A random alloy of Ti0.5Mg0.5B2 [P6/mmm] was studied in r²SCAN, where its ΔE_mix equals 58.9 meV per atom, its enthalpic interaction parameter equals 0.707 eV per shared site, its mass density equals 3.56 g/cm^3 and its relative excess volume V^E/V_Vegard equals -0.5 %.
Within r²SCAN+rVV10, a chemically disordered alloy of ZnSnSbAs [I-42d, no. 122] is found to have a ΔE_mix of 18.9 meV per atom, an enthalpic interaction parameter of 0.151 eV per shared site, a mass density of 5.66 g/cm^3 and a relative excess volume V^E/V_Vegard of 0.0 %.
Within r²SCAN, a chemically disordered alloy of GaAlAs (Ga content 89.1%) [F-43m, no. 216] is found to have a ΔE_mix of 1.3 meV per atom, an enthalpic interaction parameter of 0.027 eV per shared site, a mass density of 5.10 g/cm^3 and a relative excess volume V^E/V_Vegard of 0.0 %.
Within r²SCAN, a random alloy of V3Ge0.25Ga0.75 [Pm-3n] is found to have a ΔE_mix of 4.7 meV per atom, an enthalpic interaction parameter of 0.101 eV per shared site, a spin magnetisation per atom of 0.00 Bohr magnetons per atom, a mass density of 6.67 g/cm^3 and a relative excess volume V^E/V_Vegard of 0.9 %.
Within r²SCAN+rVV10, a chemically disordered alloy of Cd₀.₆₂₅Ti₀.₃₇₅S [P6₃mc, no. 186] (remark: The cell didn't keep the structure that is given, since its atoms moved up to 1.2 Å from their sites, so its values are those of a distorted form) is found to have a ΔE_mix of 103.8 meV per atom, an enthalpic interaction parameter of 0.886 eV per shared site, a spin magnetisation per atom of 0.28 Bohr magnetons per atom, a mass density of 4.36 g/cm^3 and a relative excess volume V^E/V_Vegard of 2.6 %.
Within r²SCAN+U, a chemically disordered alloy of (V₀.₇₅In₀.₂₅)₂O₃ [C2/c, no. 15] is found to have a ΔE_mix of 39.1 meV per atom, an enthalpic interaction parameter of 0.521 eV per shared site, a spin magnetisation per atom of 0.00 Bohr magnetons per atom, a mass density of 5.59 g/cm^3 and a relative excess volume V^E/V_Vegard of 0.5 %.
A chemically disordered alloy of Zn₀.₇₅Ni₀.₂₅O [P6₃mc, no. 186] was studied in r²SCAN, where its ΔE_mix equals 74.8 meV per atom, its enthalpic interaction parameter equals 0.798 eV per shared site, its mass density equals 5.66 g/cm^3 and its relative excess volume V^E/V_Vegard equals 5.2 %.
Within r²SCAN, a chemically disordered alloy of Co₂₁Ga₁.₅Ti₀.₅B₆ [Fm-3m, no. 225] is found to have a ΔE_mix of -0.3 meV per atom, an enthalpic interaction parameter of -0.024 eV per shared site, a spin magnetisation per atom of 0.90 Bohr magnetons per atom, a mass density of 8.45 g/cm^3 and a relative excess volume V^E/V_Vegard of 0.0 %.
A chemically disordered alloy of W₀.₆₅Pt₀.₃₅Se₂ [P6₃/mmc, no. 194] was studied in r²SCAN+rVV10 (remark: The cell didn't keep the structure that is given, since its atoms moved up to 1.4 Å from their sites, so its values are those of a distorted form), where its ΔE_mix equals 13.5 meV per atom, its enthalpic interaction parameter equals 0.178 eV per shared site, its mass density equals 8.64 g/cm^3 and its relative excess volume V^E/V_Vegard equals 6.3 %.
Within r²SCAN+U, a chemically disordered alloy of Zn₀.₇₅Ni₀.₂₅Cr₂O₄ [Fd-3m, no. 227] is found to have a ΔE_mix of 0.9 meV per atom, an enthalpic interaction parameter of 0.033 eV per shared site, a spin magnetisation per atom of 0.00 Bohr magnetons per atom, a mass density of 5.32 g/cm^3 and a relative excess volume V^E/V_Vegard of 0.1 %.
A chemically disordered alloy of V₀.₇₅Fe₀.₂₅ [Im-3m, no. 229] was studied in r²SCAN, where its ΔE_mix equals -41.2 meV per atom, its enthalpic interaction parameter equals -0.220 eV per shared site, its spin magnetisation per atom equals 0.07 Bohr magnetons per atom, its mass density equals 6.84 g/cm^3 and its relative excess volume V^E/V_Vegard equals -1.6 %.
Within r²SCAN, a random alloy of Ga0.933Ir0.067As [F-43m] is found to have a ΔE_mix of 36.1 meV per atom, an enthalpic interaction parameter of 1.160 eV per shared site, a mass density of 5.61 g/cm^3 and a relative excess volume V^E/V_Vegard of 0.2 %.
A chemically disordered alloy of Ti₂In₀.₂₅Al₀.₇₅N [P6₃/mmc, no. 194] was studied in r²SCAN, where its ΔE_mix equals 5.2 meV per atom, its enthalpic interaction parameter equals 0.112 eV per shared site, its mass density equals 4.93 g/cm^3 and its relative excess volume V^E/V_Vegard equals 0.1 %.
A chemically disordered alloy of (Ga₀.₈₇₅Ag₀.₁₂₅)₂O₃ [C2/m, no. 12] was studied in r²SCAN, where its ΔE_mix equals 44.0 meV per atom, its enthalpic interaction parameter equals 1.006 eV per shared site, its spin magnetisation per atom equals 0.00 Bohr magnetons per atom, its mass density equals 6.07 g/cm^3 and its relative excess volume V^E/V_Vegard equals -0.1 %.
A random alloy of Ge0.244Sn0.756 [Fd-3m] was studied in r²SCAN, where its ΔE_mix equals 36.6 meV per atom, its enthalpic interaction parameter equals 0.198 eV per shared site, its mass density equals 5.57 g/cm^3 and its relative excess volume V^E/V_Vegard equals 0.1 %.